Computed values

compound  space group  system  functional  result
TlSe-type InGaTe<sub>2</sub>  -  -3% equibiaxial strain in (100), other strain components zero  DFT-HSE06  calculated band gap 0.00 eV
Ta<sub>4</sub>ZnC<sub>2</sub>S  P-6m2, #187  -  DFT-PBEsol  room-temperature resistivity 36.6 μΩ·cm
K<sub>4</sub>Ce<sub>3</sub>AcSe<sub>8</sub>  R-3m, #166  -  r2SCAN+rVV10  principal EFG component V<sub>zz</sub> at the Ac site 11.4 ×10²¹ V/m²; EFG asymmetry parameter η at the Ac site 0.00
Mg<sub>3</sub>Cr<sub>4</sub>(PO<sub>4</sub>)<sub>6</sub>  P-1, #2  -  r2SCAN+U  max. atomic-sphere spin moment m<sub>s</sub> 2.37 μ_B
La<sub>3</sub>ZrO  Pm-3m, #221  -  r2SCAN+rVV10  ρ<sub>calc</sub> 6.69 g/cc; decomposition energy ΔE<sub>d</sub> (compound minus competing phases) 87 meV atom⁻¹; density of states at the Fermi level 0.94 per eV per atom
V2NiPd3  Pmm2  -  r2SCAN + spin-orbit coupling  m<sub>orb</sub>(Ni) for M ∥ c 0.025 μ_B
BaBi<sub>2</sub>F<sub>12</sub>  P-1, #2  -  r2SCAN+rVV10 shifted to the HSE06 gap  lowest photon energy with direct absorption coefficient α<sub>dir</sub> ≥ 1 μm⁻¹ 4.88 eV; calculated absorption onset relative to the band gap 0.04 eV; lowest photon energy with direct absorption coefficient α<sub>dir</sub> ≥ 10 μm⁻¹ 5.20 eV; absorption coefficient at 589 nm from direct transitions 0.00 per μm; ideal solar conversion efficiency of a 0.5 micron thick PV cell without phonon-assisted absorption 0.0 %
Hg<sub>2</sub>SnBr<sub>6</sub>  P-1, #2  -  r2SCAN + spin-orbit coupling  hole-band spin splitting 0.00 meV; linear-in-k valence-band spin-splitting parameter 0.00 eV Å; conduction-band spin splitting Δ<sub>c</sub> 0.00 meV; conduction-band spin-splitting coefficient α 0.00 eV Å